{"compound": "La2CoO4", "space_group": "I4/mmm", "system": "(001) facet", "method": "RPBE", "DFT (RPBE) adsorption energy for O* [eV]": 1.11, "DFT-RPBE CO adsorption energy [eV]": -0.71, "RPBE adsorption energy of O relative to that of CO [eV]": 1.82}
{"compound": "Tm2GaGe", "space_group": "P21/m", "system": "(10-1) facet", "method": "RPBE", "DFT (RPBE) adsorption energy for O* [eV]": -1.49, "DFT-RPBE CO adsorption energy [eV]": -1.05, "RPBE adsorption energy of O relative to that of CO [eV]": -0.44}